Simulation summary

Y6ScInN8 [P2/m] (under uniaxial strain of -0.8% in the [100] direction) was studied in GW (G0W0@PBEsol), where its calculated smallest direct gap equals 1.127 eV. Sc3MgHf [P21/m] was studied in r²SCAN, where its sizes of spin moments (with spin-orbit coupling, Hf) equals 0.23 μB. Sr2PdZn3Ga4 [P-4m2] was studied in r²SCAN, where its nearest neighbours (Pd–Ga) equals 2.54 Å, its nearest neighbours (Zn–Ga) equals 2.54 Å and its nearest neighbours (Sr–Zn) equals 3.33 Å. Within rev-vdW-DF2, TmZn [Pm-3m] is found to have a formation energy of -0.38 eV per atom. Within r²SCAN, KBaPdH3 [P63/mmc] is found to have an electron density of states mass of 4.2 m_e, an effective density of conduction states at 300 K of 2.2e+20 per cm³, a distance to the next conduction band of 0.00 eV, a hole mass of 0.97 m_e, a hole density of states mass of 1.4 m_e and an effective density of valence states at 300 K of 4.3e+19 per cm³. Ca2ZnGa3 [P-6m2] was studied in r2SCAN, for the best-conducting or the mean polarisation (remark: above a zero of ε1 at 4.20 eV that is too damped to count), where its energy of the lowest plasmon for the best-conducting or the mean polarisation equals 12.88 eV. Within GGA-PBEsol, Ca2Ta2O7 [Fd-3m] (under uniaxial strain of -0.8% in the [111] direction) is found to have a mean electron effective mass of 0.68 electron masses. Within r2SCAN+U, CsBa2PuO5 [Immm] is found to have a net magnetic moment of 0.00 μB per atom. Within r2SCAN+rVV10, Tl2InGaI4 [P2/m] is found to have a nearest neighbours (Ga–I) of 3.32 Å, a nearest neighbours (In–I) of 3.40 Å and a nearest neighbours (Tl–I) of 3.43 Å. Within GGA-PBEsol, SrMgAu2Si2 [P-3m1] is found to have a formation energy of -0.53 eV per atom. Within r²SCAN, K2IF5 [P-1] is found to have an energy above hull of 37 meV/atom, a cohesive energy of 3.15 eV/atom, a density of 3.20 g/cm³ and a formation energy with spin-orbit coupling of -2.235 eV/atom. Within HSE06+SOC, the Si0.5625Ge0.3125Sn0.125/Ge interface (substrate: Ge(001)) is found to have a hole barrier from the first layer into the second of -0.283 eV, a calculated first layer's gap of 0.767 eV and a calculated second layer's gap of 0.716 eV.